Simulation summary

formula; symmetry; theory; result
C15H15F3N2O2S; P-1, no. 2; r2SCAN+rVV10; "cell volume (Z = 2) 726.6 Å³; volume per atom 9.560 Å³"
Hf4ZrRh5; P4/mmm, no. 123; r²SCAN; "cell volume 173.4 Å³; number of atoms in the cell 10; volume per atom 17.34 Å³"
calcite-type ScBO3; R-3c; r²SCAN; cell volume (hexagonal axes, Z = 6) 300.6 Å³
Ta5W17GeSb; P4mm; r²SCAN; "cell volume (24 atoms) 393.6 Å³; volume per atom 16.40 Å³"
MnCo5Ga2; I4/mmm, no. 139; r2SCAN+rVV10; "cell volume 183.8 Å³; number of formula units Z 2"
Fe7Ni; P-6m2, no. 187; PBEsol; "cell volume 79.54 Å³; number of formula units Z 1"
LiCuFe2Te2Se2; P2221; PBEsol; cell volume (16 atoms) 370.2 Å³
thortveitite-type cadmium diarsenate; C2/m, no. 12; PBE+D3; "cell volume 313.8 Å³; number of atoms in the cell 22"